Computed values

Q: What does DFT (r2SCAN) give for HfPdPt2 in P4/mmm?
A: The η_Q(Hf) is 0.00, the palladium electric field gradient (V_zz) is -6.67 ×10²¹ V/m² and the η_Q(Pd) is 0.00.

Task: estimate the DFT (r2SCAN) result for Hf2CuIn in P4/mmm.
Answer: η_Q(In) 0.00, magnitude of the In quadrupole coupling constant 194 MHz and highest NQR transition frequency for In 32.4 MHz

Q: What does DFT (r2SCAN) give for Pt6AgZn in P4/mmm?
A: The η_Q(Ag) is 0.00, the zinc electric field gradient (V_zz) is -0.76 ×10²¹ V/m², the η_Q(Zn) is 0.00, the magnitude of the Zn quadrupole coupling constant is 2.24 MHz and the highest NQR transition frequency for Zn is 0.672 MHz.